{"compound": "triclinic ZnSnP₂O₇", "space_group": "P1̄, no. 2", "method": "HSE06", "V/N [A^3/atom]": 15}
{"compound": "ZnMoO4", "space_group": "P-1", "system": "(010) surface", "method": "r2SCAN", "γ_surf [J/m2]": 0.4}